Simulation summary

When rhombohedral B<sub>5</sub>PAs<sub>3</sub>Sb (R3m, No. 160) (+1% biaxial strain in the (0001) plane, other dimensions held) is calculated with HSE, the calculated energy band gap is 1.17 eV.
We ran PET-MAD-S 1.6 (machine-learned potential) on tetragonal HfTi<sub>5</sub>C<sub>3</sub>N<sub>3</sub> (P4mm, No. 99) and found that its lowest zone-center optical phonon frequency (negative if imaginary) is 100.6 1/cm.
We ran r2SCAN+rVV10 on triclinic MnGa<sub>2</sub>Te<sub>3</sub>S (P1, No. 1) and found that its average Bader volume of Mn is 16.5 Å3, its average Bader volume of Ga is 16.6 Å3, its average Bader volume of Te is 40.1 Å3 and its average Bader volume of S is 30.3 Å3.
When Li2MgSnS4 (I-4) (on the lattice of Li2MgGeS4) is calculated with HSE12s, the calculated min. direct gap is 3.842 eV.
When monoclinic CsLiPaTe<sub>4</sub> (P2<sub>1</sub>/m, No. 11) is calculated with HSE, the calculated energy band gap is 0.00 eV.
When hole-type charge carriers in orthorhombic Ba<sub>4</sub>AsPO (Cmcm, No. 63) is calculated with r2SCAN+SOC (remark: The undoped crystal's own electrons and holes change the coefficient by 10 μV/K or more up to 10¹⁸ per cm³ at 900 K, and the second set's often at heavier doping and lower temperature too. Those values hang on the gap, and on giving electrons and holes the same relaxation time. r2SCAN usually makes a gap too narrow. HSE06 gives these bands a gap of 1.19 eV), the Seebeck coefficient α for a doping density of 1e+18/cm³ at 900 K is 480 uV/K, the Seebeck coefficient α for a doping density of 1e+19/cm³ at 900 K is 508 uV/K, the Seebeck coefficient α for a doping density of 1e+20/cm³ at 900 K is 320 uV/K and the Seebeck coefficient α for a doping density of 1e+21/cm³ at 900 K is 154 uV/K.
When Ta4NbMo (Amm2) is calculated with r²SCAN, the a is 4.668 angstrom, the b is 3.270 angstrom, the lattice parameter c is 13.84 angstrom, the D<sub>calc</sub> is 14.35 g cm⁻³ and the mean NN distance is 2.783 angstrom.
When orthorhombic Bi<sub>2</sub>OS<sub>2</sub> (Cmc2<sub>1</sub>, No. 36) is calculated with revTPSS (remark: doubtful: it includes the strain energy of another functional's geometry), the ΔH<sub>f</sub> is -0.71 eV/atom.
We ran r²SCAN on Sn-119 Mossbauer data on orthorhombic Sr<sub>2</sub>Pd<sub>3</sub>Sn<sub>5</sub> (Ibam, No. 72) and found that its mean IS (vs. CaSnO<sub>3</sub> or SnO<sub>2</sub>) is 2.00 mm/s.
When monoclinic Ba<sub>2</sub>CrO<sub>4</sub> (P2<sub>1</sub>/m, No. 11) is calculated with r2SCAN+U, the chromium electric field gradient (V<sub>zz</sub>) is -3.21 ×10²¹ V/m², the chromium electric field gradient (EFG) asymmetry parameter is 0.21, the magnitude of C<sub>Q</sub>(Cr) is 11.6 MHz and the highest Cr NQR frequency is 5.87 MHz.
We ran r2SCAN+rVV10 on tetragonal BaAl<sub>2</sub>S<sub>4</sub> (P4/nbm, No. 125) (at 300 K) and found that its median v<sub>g</sub> (heat carriers, lowest-κ direction) is 1.7 km/s and its median relaxation time of heat-carrying phonons along the lowest-κ direction is 16 ps.
When trigonal La<sub>3</sub>Cu<sub>2</sub>InO<sub>9</sub> (P-3c1, No. 165) is calculated with r2SCAN+U, the calculated energy band gap is 0.93 eV.
When RhAsSe (Pca21) is calculated with r2SCAN+rVV10, the D<sub>calc</sub> is 8.09 g cm⁻³, the decomposition energy (negative if stable) is 11 meV per atom and the cohesion energy is 4.53 eV/atom. Experiment gives RhAsSe (pyrite type, Pa-3) a density of 8.16 g/cm³ (298 K, X-ray density).
We ran r²SCAN on tetragonal Cu<sub>6</sub>TaO<sub>8</sub> (I422, No. 97) and found that its d ln M/d ln V is 1.80 and its B is 128 GPa.
When tetragonal Ca<sub>2</sub>CoNi<sub>3</sub>As<sub>4</sub> (P-4m2, No. 115) is calculated with r2SCAN+SOC, the spin part of the magnetisation is 0.13 T.
When VMnP2 (Pmc21) is calculated with r²SCAN, the V 3d partial density of states at the Fermi level per eV per V atom is 0.75, the Mn 3d partial density of states at the Fermi level per eV per Mn atom is 0.75 and the P 3p partial density of states at the Fermi level per eV per P atom is 0.15.
We ran r²SCAN on a (101) slab of tetragonal Y<sub>2</sub>MnIr<sub>5</sub>B<sub>2</sub> (P4/mbm, No. 127) and found that its E<sub>surf</sub> is 2.12 J m-2.
We ran r²SCAN on a (110) slab of tetragonal Ca<sub>3</sub>ZrPd<sub>4</sub> (P4/mmm, No. 123) (12.0 Å film) and found that its E<sub>surf</sub> is 0.91 J m-2.
We ran HSE06+SOC on holes in Th2AlH4 (I4/mcm) and found that its Seebeck coefficient α for a doping density of 1e+18/cm³ at 900 K is 7 uV/K, its Seebeck coefficient α for a doping density of 1e+19/cm³ at 900 K is 7 uV/K, its Seebeck coefficient α for a doping density of 1e+20/cm³ at 900 K is 8 uV/K and its Seebeck coefficient α for a doping density of 1e+21/cm³ at 900 K is 8 uV/K.
We ran a photodiode's simulation (drift-diffusion, with HSE06's gap and carriers and r2SCAN's spectrum) on orthorhombic AgInS<sub>2</sub> (wavelength: 193, thickness: 2000, diameter: 50, bias: 3, gap: HSE06, bands: hse06) and found that its PD bandwidth is 9.97 GHz, its quantum efficiency at a wavelength of 193 nm is 100 %, its bandwidth-efficiency product (BEP) is 9.97 GHz and its saturation current density J<sub>sat</sub> is 368.8 A/cm².
We ran r²SCAN on arsenopyrite-type RuSbS and found that its mean phonon frequency ⟨ω⟩ for Ru atoms is 211 1/cm, its mean phonon frequency ⟨ω⟩ for Sb atoms is 156 1/cm and its mean phonon frequency ⟨ω⟩ for S atoms is 321 1/cm.
We ran r2SCAN+rVV10 on tetragonal BaAgTeF (P4/nmm, No. 129) and found that its square root of the c-axis mean-square displacement (MSD) of Ag at 298 K is 0.147 angstrom, its rms thermal displacement of Ag atoms normal to the c axis at 298 K is 0.176 angstrom, its square root of the c-axis mean-square displacement (MSD) of Ba at 298 K is 0.122 angstrom, its rms thermal displacement of Ba atoms normal to the c axis at 298 K is 0.099 angstrom, its square root of the c-axis mean-square displacement (MSD) of Te at 298 K is 0.132 angstrom and its rms thermal displacement of Te atoms normal to the c axis at 298 K is 0.110 angstrom.
When orthorhombic Ca<sub>3</sub>LaGa<sub>2</sub> (Pmc2<sub>1</sub>, No. 26) is calculated with r²SCAN, the shear modulus is 16.7 GPa, the Young's modulus is 42.9 GPa, the ν is 0.29, the D<sub>calc</sub> is 3.72 g cm⁻³, the B is 32.4 GPa and the universal anisotropy factor A<sub>U</sub> is 1.4.
When Rb2TcBr6 (Fm-3m) is calculated with r2SCAN+rVV10, the energy above the convex hull is 0.0 meV per atom, the cohesion energy is 3.22 eV/atom and the D<sub>calc</sub> is 4.41 g cm⁻³.